Simulation summary

At the DFT-r2SCAN level, O3U (P6322, #182) shows a net moment of 0.00 μB/formula unit.

At the r²SCAN+rVV10 level, P2RbS6Sb (P21, #4) shows a magnetic moment of 0.00 μB per formula unit.

According to DFT-r2SCAN, Cl6Li2Zr (P-31m, #162) has a magnetic moment per formula unit of 0.00 μB.

According to r²SCANh, GaIr6O36Y17 (P1, #1) has a magnetic moment per formula unit of 0.00 μB.